DFT results

A neutral Cu vacancy in Ba4CaCu2O6(CO3) in Amm2 (site 2b at 0.5 0 0.27, Cu-rich) was studied in r²SCAN, where its ΔE_f without atomic relaxation equals 2.54 eV.
CaGaB3O7 in Cmme was studied in r²SCAN, where its optical dielectric constant calculated with r2SCAN equals 3.16.
half-Heusler ZrIrSb was studied in r²SCAN, where its volume per atom equals 21 Å³ per atom.
6R-PbI2 in R-3m was studied in r²SCAN+rVV10, where its rms displacement of Pb along c at 298 K equals 0.206 angstrom, its root-mean-square displacement of lead perpendicular to the c axis at 298 K equals 0.158 angstrom, its rms displacement of I along c at 298 K equals 0.168 angstrom and its root-mean-square displacement of iodine perpendicular to the c axis at 298 K equals 0.182 angstrom.